Computed values

- Ba7In2P2 (space group Cmmm, #65): r²SCAN average volume of barium atoms by Bader partitioning 36.2 Å³, average volume of indium atoms by Bader partitioning 62.9 Å³, average volume of phosphorus atoms by Bader partitioning 43.1 Å³